DFT results

crystal & symmetry & system & method & remark & result & expt. \\
\hline
α-O$_{6}$P$_{2}$Zn & - & conduction electrons & r2SCAN + spin-orbit coupling & - & Seebeck coefficient S at T = 300 K and doping concentration 1e+18 cm⁻³ -397 uV/K; Seebeck coefficient S at T = 300 K and doping concentration 1e+19 cm⁻³ -207 uV/K; Seebeck coefficient S at T = 300 K and doping concentration 1e+20 cm⁻³ -65 uV/K & - \\
Si$_{0.52}$Al$_{0.48}$O$_{1.37}$N$_{0.26}$ glass & - & - & a learned potential & - & mass per unit volume 2.643 g/cm^3; atomic number density ρ$_{0}$ 78.820 atoms/nm³; average cation CN 4.134 & - \\
Ba$_{8}$In$_{2}$Mg & C2/m, No. 12 & - & r2SCAN & - & magnetization 0.023 T; spin polarization P at the Fermi energy 27 % & - \\
Al$_{2}$MnO$_{6}$Ti & R3, No. 146 & - & r2SCAN+U & - & rms displacement of Mn along c at 298 K 0.082 angstrom; root mean square atomic displacement (Mn, ⊥ c, 298 K) 0.065 angstrom; rms displacement of Al along c at 298 K 0.063 angstrom; root mean square atomic displacement (Al, ⊥ c, 298 K) 0.060 angstrom; rms displacement of Ti along c at 298 K 0.059 angstrom; root mean square atomic displacement (Ti, ⊥ c, 298 K) 0.057 angstrom & - \\
O$_{4}$PbSiSr & P2$_{1}$2$_{1}$2$_{1}$, No. 19 & - & r2SCAN & signs depend on the cell's orientation & clamped-ion electro-optic coefficient r$_{63}$ 0.49 pm/V; clamped-ion electro-optic coefficient r$_{41}$ 0.47 pm/V; clamped-ion electro-optic coefficient r$_{52}$ 0.47 pm/V & - \\
AgBaSeTe$_{2}$Y & C2/m, No. 12 & - & HSE06 & - & theoretical lowest direct bandgap 1.57 eV; theoretical E$_{gap}$ with SO coupling 1.17 eV; theoretical lowest direct energy gap with spin–orbit effects 1.42 eV & - \\
CuPO$_{3}$F·2H$_{2}$O & P2$_{1}$/c, No. 14 & - & r2SCAN+rVV10 & - & E_above_hull 0.0 meV atom⁻¹; cohesion energy 4.23 eV/atom; theoretical density 2.74 g/cm^3 & - \\
GeLa$_{4}$Sb$_{2}$ & I$\bar{4}$2d, No. 122 & - & r2SCAN+rVV10 & - & magnetization M 0.20 μB/atom & - \\
KS$_{4}$Sn & P2$_{1}$/c, No. 14 & - & HSE06 & - & theoretical lowest direct bandgap 2.37 eV; theoretical E$_{gap}$ with SO coupling 2.31 eV; theoretical lowest direct energy gap with spin–orbit effects 2.37 eV & band gap = 2.16 eV (monoclinic), band gap = 2.08 eV (monoclinic) \\
film of Pnma Cr$_{3}$C$_{2}$(001) on Pmc2$_{1}$ AlInN$_{2}$(100) [wurtzite (11-20)] & - & - & r2SCAN+rVV10 & this method failed a lab check: work of separation & work of separation (WoS) 3.01 J m-2 & - \\
O$_{5}$Pu$_{2}$ & C2/c, No. 15 & - & r2SCAN & - & formation energy -3.04 eV/atom & - \\
Cl$_{2}$KNa & R$\bar{3}$m, No. 166 & - & r2SCAN+rVV10 & - & theoretical band gap 5.82 eV & - \\
AlB$_{2}$Rh$_{5}$Sc$_{2}$ & P4/mbm, No. 127 & - & r2SCAN & - & λ$_{dip}$ (reflectance) 410 nm; reflectance at the dip 41 % & - \\
Fe$_{2}$Mo$_{3}$N & P4$_{1}$32, No. 213 & - & r2SCAN & - & magnetization 0.77 T; spin polarization P at the Fermi energy -46 % & - \\
Bi$_{3}$La$_{3}$Y$_{2}$ & P6$_{3}$/mcm, No. 193 & - & r2SCAN+rVV10 & - & theoretical band gap 0.00 eV & - \\
Zr3SnS & Pnma & - & r2SCAN & - & absorption cross section per unit volume of a small sphere in water from 400 to 700 nm 15 μm²/μm³; absorption cross section per unit volume of a small sphere in water from 700 to 1350 nm 5.0 μm²/μm³ & - \\
Pt$_{6}$SbSc & P4/mmm, No. 123 & - & r2SCAN & - & CIELAB lightness L* 81; a* value -1; CIELAB b* (+ yellow, − blue) -2; chroma C* 2 & - \\
I$_{6}$InZr & C2, No. 5 & - & r2SCAN+rVV10 & - & E_above_hull 27 meV atom⁻¹; cohesion energy 3.03 eV/atom; theoretical density 5.00 g/cm^3; formation energy per atom including spin-orbit coupling -0.847 eV/atom & - \\
C$_{15}$H$_{12}$N$_{2}$O$_{4}$S & P$\bar{1}$, No. 2 & - & r2SCAN+rVV10 shifted to the HSE06 gap & - & theoretical onset energy in excess of the band gap E$_{g}$ 0.02 eV; direct optical absorption onset E$_{onset}$ at 10 μm⁻¹ 2.41 eV; direct-transition absorption coefficient α(589 nm) 0.00 per μm; photovoltaic efficiency limit of a 0.5 μm film from direct optical transitions 12.7 % & - \\
ZrFeSi & P4/nmm & - & HSE06 & without LO-TO splitting & ω$_{max}$(Γ) 420 1/cm & - \\
Mg6Rh2Pt & P-3m1 & +1% biaxial strain in the (0001) plane & r2SCAN & - & lattice constant a 4.551 angstrom; c-axis lattice parameter 8.445 angstrom; theoretical density 5.992 g/cm^3; mean NN distance 2.659 angstrom; shortest Pt–X distance (X in the first shell) 2.542 angstrom; d$_{max}$ from Pt to its first coordination shell 2.739 angstrom & - \\
C$_{16}$F$_{8}$I$_{2}$ & P2$_{1}$/c, No. 14 & pressurized to 6 GPa & DD-r2SCANH & - & theoretical band gap 3.38 eV & - \\
Mg3ZnO4 & Cm & - & r2SCAN & - & magnetization M 0.00 μB/atom & - \\
Cl$_{14}$PaRb & P1, No. 1 & - & r2SCAN+rVV10 & - & magnetization 0.050 T & - \\